compound & symmetry & theory & remark & result \\
\hline
Na$_2$Se$_2$ & #194 & HSE06 with spin–orbit coupling & - & undoped conductivity over relaxation time (900 K) 0.0020 ×10¹⁸ per Ω m s \\
Sn$_2$Te$_5$ & #12 & HSE06 with spin–orbit coupling & - & undoped conductivity over relaxation time (300 K) 0.0023 ×10¹⁸ per Ω m s; undoped conductivity over relaxation time (600 K) 0.13 ×10¹⁸ per Ω m s; undoped conductivity over relaxation time (900 K) 0.71 ×10¹⁸ per Ω m s \\
Bi$_2$Te$_2$Se & #11 & HSE06 with spin–orbit coupling & - & undoped conductivity over relaxation time (best conducting, 300 K) 0.29 ×10¹⁸ per Ω m s; undoped conductivity over relaxation time (best conducting, 600 K) 3.9 ×10¹⁸ per Ω m s; undoped conductivity over relaxation time (best conducting, 900 K) 13 ×10¹⁸ per Ω m s; undoped conductivity over relaxation time (second, 300 K) 0.13 ×10¹⁸ per Ω m s; undoped conductivity over relaxation time (second, 600 K) 1.4 ×10¹⁸ per Ω m s; undoped conductivity over relaxation time (second, 900 K) 3.5 ×10¹⁸ per Ω m s \\
BiSb3Te6 & Cm & HSE06 with spin–orbit coupling & - & undoped conductivity over relaxation time (third, 300 K) 0.059 ×10¹⁸ per Ω m s; undoped conductivity over relaxation time (third, 600 K) 0.67 ×10¹⁸ per Ω m s; undoped conductivity over relaxation time (third, 900 K) 1.9 ×10¹⁸ per Ω m s \\
Ga$_2$GeS & #122 & r²SCAN with spin–orbit coupling & The undoped crystal's own electrons and holes change the coefficient by 10 μV/K or more up to 10¹⁸ per cm³ at 900 K, and the second set's often at heavier doping and lower temperature too. Those values hang on the gap, and on giving electrons and holes the same relaxation time. r2SCAN usually makes a gap too narrow. HSE06 gives these bands a gap of 1.54 eV & undoped conductivity over relaxation time (900 K) 0.0068 ×10¹⁸ per Ω m s \\
spinel MgRh$_2$O$_4$ & #227 & r²SCAN with spin–orbit coupling & The undoped crystal's own electrons and holes change the coefficient by 10 μV/K or more up to 10¹⁸ per cm³ at 900 K, and the second set's often at heavier doping and lower temperature too. Those values hang on the gap, and on giving electrons and holes the same relaxation time. r2SCAN usually makes a gap too narrow. HSE06 gives these bands a gap of 3.12 eV; The holes are so heavy that they may hop rather than move in bands, which the calculation assumes & undoped conductivity over relaxation time (900 K) 0.0026 ×10¹⁸ per Ω m s \\
K2AuBi & Cmcm & HSE06 with spin–orbit coupling & - & undoped conductivity over relaxation time (a, 900 K) 0.0018 ×10¹⁸ per Ω m s; undoped conductivity over relaxation time (b, 900 K) 0.0035 ×10¹⁸ per Ω m s; undoped conductivity over relaxation time (c, 900 K) 0.0095 ×10¹⁸ per Ω m s \\
Cu$_2$CdGeTe$_2$Se$_2$ & #5 & r²SCAN with spin–orbit coupling & The undoped crystal's own electrons and holes change the coefficient by 10 μV/K or more up to 10¹⁸ per cm³ at 300 K, up to 10¹⁹ at 600 K and up to 10²⁰ at 900 K, and the second set's often at heavier doping and lower temperature too. Those values, of which some even have their sign reversed, hang on the gap, and on giving electrons and holes the same relaxation time. r2SCAN usually makes a gap too narrow. HSE06 gives these bands a gap of 0.69 eV & undoped conductivity over relaxation time (best conducting, 300 K) 0.068 ×10¹⁸ per Ω m s; undoped conductivity over relaxation time (best conducting, 600 K) 0.60 ×10¹⁸ per Ω m s; undoped conductivity over relaxation time (best conducting, 900 K) 1.8 ×10¹⁸ per Ω m s; undoped conductivity over relaxation time (second, 300 K) 0.058 ×10¹⁸ per Ω m s; undoped conductivity over relaxation time (second, 600 K) 0.55 ×10¹⁸ per Ω m s; undoped conductivity over relaxation time (second, 900 K) 1.8 ×10¹⁸ per Ω m s \\
Cu$_3$AsO$_4$ & #121 & r²SCAN with spin–orbit coupling & The undoped crystal's own electrons and holes change the coefficient by 10 μV/K or more up to 10²¹ per cm³ at 300 K, up to 10²¹ at 600 K and up to 10²¹ at 900 K, and the second set's often at heavier doping and lower temperature too. Those values, of which some even have their sign reversed, hang on the overlap, and on giving electrons and holes the same relaxation time. r2SCAN can close a real gap. HSE06 gives these bands a gap of 0.39 eV & undoped conductivity over relaxation time (300 K) 18 ×10¹⁸ per Ω m s; undoped conductivity over relaxation time (600 K) 27 ×10¹⁸ per Ω m s; undoped conductivity over relaxation time (900 K) 37 ×10¹⁸ per Ω m s \\
Sr$_6$GaN$_5$ & #193 & r²SCAN with spin–orbit coupling & The undoped crystal's own electrons and holes change the coefficient by 10 μV/K or more up to 10¹⁹ per cm³ at 600 K and up to 10²⁰ at 900 K, and the second set's often at heavier doping and lower temperature too. Those values, of which some even have their sign reversed, hang on the gap, and on giving electrons and holes the same relaxation time. r2SCAN usually makes a gap too narrow. HSE06 gives these bands a gap of 1.17 eV & undoped conductivity over relaxation time (300 K) 7.6e-05 ×10¹⁸ per Ω m s; undoped conductivity over relaxation time (600 K) 0.038 ×10¹⁸ per Ω m s; undoped conductivity over relaxation time (900 K) 0.41 ×10¹⁸ per Ω m s \\
Rb$_2$GeSe$_3$ & #12 & r²SCAN with spin–orbit coupling & - & undoped conductivity over relaxation time (best conducting, 900 K) 0.00016 ×10¹⁸ per Ω m s; undoped conductivity over relaxation time (second, 900 K) 7.6e-05 ×10¹⁸ per Ω m s; undoped conductivity over relaxation time (third, 900 K) 2.7e-05 ×10¹⁸ per Ω m s \\
CdS & #186 & r²SCAN with spin–orbit coupling & - & undoped conductivity over relaxation time (a, 900 K) 0.00031 ×10¹⁸ per Ω m s; undoped conductivity over relaxation time (c, 900 K) 0.00031 ×10¹⁸ per Ω m s \\
Y$_2$Ag$_2$Te$_3$Se & #8 & r²SCAN with spin–orbit coupling & The undoped crystal's own electrons and holes change the coefficient by 10 μV/K or more up to 10¹⁸ per cm³ at 900 K, and the second set's often at heavier doping and lower temperature too. Those values hang on the gap, and on giving electrons and holes the same relaxation time. r2SCAN usually makes a gap too narrow. HSE06 gives these bands a gap of 1.23 eV & undoped conductivity over relaxation time (best conducting, 600 K) 0.00085 ×10¹⁸ per Ω m s; undoped conductivity over relaxation time (best conducting, 900 K) 0.029 ×10¹⁸ per Ω m s; undoped conductivity over relaxation time (second, 600 K) 0.00066 ×10¹⁸ per Ω m s; undoped conductivity over relaxation time (second, 900 K) 0.021 ×10¹⁸ per Ω m s; undoped conductivity over relaxation time (third, 600 K) 0.00036 ×10¹⁸ per Ω m s; undoped conductivity over relaxation time (third, 900 K) 0.012 ×10¹⁸ per Ω m s \\
In$_2$Te$_3$ & #109 & r²SCAN with spin–orbit coupling & - & undoped conductivity over relaxation time (900 K) 0.0021 ×10¹⁸ per Ω m s \\
AuInSe$_2$ & #121 & r²SCAN with spin–orbit coupling & - & undoped conductivity over relaxation time (a, 900 K) 0.00016 ×10¹⁸ per Ω m s; undoped conductivity over relaxation time (c, 900 K) 0.00025 ×10¹⁸ per Ω m s \\
CuSi$_2$P$_3$ & #9 & r²SCAN with spin–orbit coupling & The undoped crystal's own electrons and holes change the coefficient by 10 μV/K or more up to 10¹⁸ per cm³ at 600 K and up to 10¹⁹ at 900 K, and the second set's often at heavier doping and lower temperature too. Those values, of which some even have their sign reversed, hang on the gap, and on giving electrons and holes the same relaxation time. r2SCAN usually makes a gap too narrow. HSE06 gives these bands a gap of 0.98 eV & undoped conductivity over relaxation time (best conducting, 300 K) 0.00034 ×10¹⁸ per Ω m s; undoped conductivity over relaxation time (best conducting, 600 K) 0.14 ×10¹⁸ per Ω m s; undoped conductivity over relaxation time (best conducting, 900 K) 1.3 ×10¹⁸ per Ω m s; undoped conductivity over relaxation time (second, 300 K) 8.1e-05 ×10¹⁸ per Ω m s; undoped conductivity over relaxation time (second, 600 K) 0.033 ×10¹⁸ per Ω m s; undoped conductivity over relaxation time (second, 900 K) 0.37 ×10¹⁸ per Ω m s \\
Ca$_2$CdAs$_2$ & #36 & r²SCAN with spin–orbit coupling & - & undoped conductivity over relaxation time (900 K) 0.0012 ×10¹⁸ per Ω m s \\
CaAs$_2$ & #11 & r²SCAN with spin–orbit coupling & The undoped crystal's own electrons and holes change the coefficient by 10 μV/K or more up to 10¹⁹ per cm³ at 300 K, up to 10¹⁹ at 600 K and up to 10²⁰ at 900 K, and the second set's often at heavier doping and lower temperature too. Those values, of which some even have their sign reversed, hang on the overlap, and on giving electrons and holes the same relaxation time. r2SCAN can close a real gap & undoped conductivity over relaxation time (best conducting, 600 K) 6.7 ×10¹⁸ per Ω m s; undoped conductivity over relaxation time (best conducting, 900 K) 13 ×10¹⁸ per Ω m s; undoped conductivity over relaxation time (second, 600 K) 4.2 ×10¹⁸ per Ω m s; undoped conductivity over relaxation time (second, 900 K) 6.9 ×10¹⁸ per Ω m s \\
Ag$_2$S & #63 & r²SCAN with spin–orbit coupling & - & undoped conductivity over relaxation time (900 K) 0.0016 ×10¹⁸ per Ω m s \\
2H-InAs & - & HSE06 with spin–orbit coupling & - & undoped conductivity over relaxation time (300 K) 0.00074 ×10¹⁸ per Ω m s; undoped conductivity over relaxation time (600 K) 0.073 ×10¹⁸ per Ω m s; undoped conductivity over relaxation time (900 K) 0.40 ×10¹⁸ per Ω m s \\
anti-Ruddlesden-Popper Ba$_4$Sb$_2$O & #139 & r²SCAN with spin–orbit coupling & The undoped crystal's own electrons and holes change the coefficient by 10 μV/K or more up to 10¹⁸ per cm³ at 900 K, and the second set's often at heavier doping and lower temperature too. Those values hang on the gap, and on giving electrons and holes the same relaxation time. r2SCAN usually makes a gap too narrow. HSE06 gives these bands a gap of 0.95 eV & undoped conductivity over relaxation time (600 K) 0.0021 ×10¹⁸ per Ω m s; undoped conductivity over relaxation time (900 K) 0.043 ×10¹⁸ per Ω m s \\
ordered Cd$_{0.75}$Zn$_{0.25}$O & #215 & HSE06 with spin–orbit coupling & - & undoped conductivity over relaxation time (900 K) 0.0065 ×10¹⁸ per Ω m s \\
ordered Cd$_{0.5}$Zn$_{0.5}$O & #33 & r²SCAN with spin–orbit coupling & The undoped crystal's own electrons and holes change the coefficient by 10 μV/K or more up to 10¹⁹ per cm³ at 600 K and up to 10²⁰ at 900 K, and the second set's often at heavier doping and lower temperature too. Those values, of which some even have their sign reversed, hang on the gap, and on giving electrons and holes the same relaxation time. r2SCAN usually makes a gap too narrow. HSE06 gives these bands a gap of 1.59 eV & undoped conductivity over relaxation time (a, 300 K) 0.00025 ×10¹⁸ per Ω m s; undoped conductivity over relaxation time (a, 600 K) 0.068 ×10¹⁸ per Ω m s; undoped conductivity over relaxation time (a, 900 K) 0.53 ×10¹⁸ per Ω m s; undoped conductivity over relaxation time (b, 300 K) 0.00026 ×10¹⁸ per Ω m s; undoped conductivity over relaxation time (b, 600 K) 0.069 ×10¹⁸ per Ω m s; undoped conductivity over relaxation time (b, 900 K) 0.54 ×10¹⁸ per Ω m s \\
CaGe2 & P63mc & r²SCAN with spin–orbit coupling & The undoped crystal's own electrons and holes change the coefficient by 10 μV/K or more up to 10²⁰ per cm³ at 300 K, up to 10²⁰ at 600 K and up to 10²⁰ at 900 K, and the second set's often at heavier doping and lower temperature too. Those values, of which some even have their sign reversed, hang on the overlap, and on giving electrons and holes the same relaxation time. r2SCAN can close a real gap. HSE06 gives these bands no gap & undoped conductivity over relaxation time (300 K) 46 ×10¹⁸ per Ω m s; undoped conductivity over relaxation time (600 K) 48 ×10¹⁸ per Ω m s; undoped conductivity over relaxation time (900 K) 51 ×10¹⁸ per Ω m s \\
Hg3TeSe2 & Cc & r²SCAN with spin–orbit coupling & The undoped crystal's own electrons and holes change the coefficient by 10 μV/K or more up to 10¹⁹ per cm³ at 300 K, up to 10²⁰ at 600 K and up to 10²⁰ at 900 K, and the second set's often at heavier doping and lower temperature too. Those values, of which some even have their sign reversed, hang on the gap, and on giving electrons and holes the same relaxation time. r2SCAN can close a real gap. HSE06 gives these bands a gap of 0.01 eV & undoped conductivity over relaxation time (best conducting, 300 K) 0.86 ×10¹⁸ per Ω m s; undoped conductivity over relaxation time (best conducting, 600 K) 2.2 ×10¹⁸ per Ω m s; undoped conductivity over relaxation time (best conducting, 900 K) 3.9 ×10¹⁸ per Ω m s; undoped conductivity over relaxation time (second, 300 K) 0.78 ×10¹⁸ per Ω m s; undoped conductivity over relaxation time (second, 600 K) 2.1 ×10¹⁸ per Ω m s; undoped conductivity over relaxation time (second, 900 K) 3.8 ×10¹⁸ per Ω m s \\
CeTi$_2$O$_6$ & #15 & r²SCAN with spin–orbit coupling & - & undoped conductivity over relaxation time (best conducting, 900 K) 0.00060 ×10¹⁸ per Ω m s; undoped conductivity over relaxation time (second, 900 K) 0.00035 ×10¹⁸ per Ω m s; undoped conductivity over relaxation time (third, 900 K) 0.00029 ×10¹⁸ per Ω m s \\
AgHg2InSe4 & Cm & r²SCAN with spin–orbit coupling & The undoped crystal's own electrons and holes change the coefficient by 10 μV/K or more up to 10¹⁹ per cm³ at 300 K, up to 10²⁰ at 600 K and up to 10²⁰ at 900 K, and the second set's often at heavier doping and lower temperature too. Those values, of which some even have their sign reversed, hang on the gap, and on giving electrons and holes the same relaxation time. r2SCAN usually makes a gap too narrow. HSE06 gives these bands a gap of 0.23 eV & undoped conductivity over relaxation time (third, 300 K) 0.61 ×10¹⁸ per Ω m s; undoped conductivity over relaxation time (third, 600 K) 1.8 ×10¹⁸ per Ω m s; undoped conductivity over relaxation time (third, 900 K) 3.3 ×10¹⁸ per Ω m s \\
HoRh$_3$C & #221 & HSE06 hybrid DFT & - & undoped conductivity over relaxation time (300 K) 85 ×10¹⁸ per Ω m s; undoped conductivity over relaxation time (600 K) 90 ×10¹⁸ per Ω m s; undoped conductivity over relaxation time (900 K) 100 ×10¹⁸ per Ω m s \\
Sr$_2$SnSe$_3$ & #71 & HSE06 with spin–orbit coupling & - & undoped conductivity over relaxation time (a, 900 K) 4.5e-05 ×10¹⁸ per Ω m s; undoped conductivity over relaxation time (b, 900 K) 0.0016 ×10¹⁸ per Ω m s; undoped conductivity over relaxation time (c, 900 K) 1.4e-05 ×10¹⁸ per Ω m s \\
AgCdGaTe$_3$ & #8 & HSE06 with spin–orbit coupling & - & undoped conductivity over relaxation time (300 K) 5.1e-06 ×10¹⁸ per Ω m s; undoped conductivity over relaxation time (600 K) 0.0063 ×10¹⁸ per Ω m s; undoped conductivity over relaxation time (900 K) 0.090 ×10¹⁸ per Ω m s \\
LiSr$_2$Ge$_3$ & #69 & HSE06 with spin–orbit coupling & - & undoped conductivity over relaxation time (c, 300 K) 36 ×10¹⁸ per Ω m s; undoped conductivity over relaxation time (c, 600 K) 36 ×10¹⁸ per Ω m s; undoped conductivity over relaxation time (c, 900 K) 36 ×10¹⁸ per Ω m s \\
Ca$_2$ZnPN & #11 & r²SCAN with spin–orbit coupling & - & undoped conductivity over relaxation time (600 K) 0.00014 ×10¹⁸ per Ω m s; undoped conductivity over relaxation time (900 K) 0.011 ×10¹⁸ per Ω m s \\